DFT results

Ce2(SeO3)3 (space group #62) by r2SCAN+U → magnetization 0.11 T
MnNi9Zn2 (space group #123) by r²SCAN → magnetization 0.70 T, spin polarization ratio at the Fermi level -42 %
Na2Li2IrO4 (space group #12) by r²SCAN → magnetization 0.12 T
Sc12Ni5Sb (space group #71) by r²SCAN → magnetization 0.045 T, spin polarization ratio at the Fermi level 11 %
Pd7CuAu4 (space group #2) by r²SCAN → magnetization 0.039 T, spin polarization ratio at the Fermi level -30 %
Cs2CuBrCl3 (space group #107) by r2SCAN+rVV10 → magnetization 0.055 T, spin polarization ratio at the Fermi level -100 %
Fe9Rh3B4 (space group #6) by r²SCAN → magnetization 1.68 T, spin polarization ratio at the Fermi level -54 %
Ag2Ru2O7 (space group #227) by r²SCAN → magnetization 0.15 T, spin polarization ratio at the Fermi level 12 %